Calculated properties

CaO$_{6}$PbRu$_{2}$ (space group I-42m)
functional: GGA-PBE
remark: doubtful
cell volume (Z = 2): 241.8 Å³

Li4Ga3H12(BH4) (space group P2)
functional: r²SCAN
conventional cell volume (24 atoms): 277.4 Å³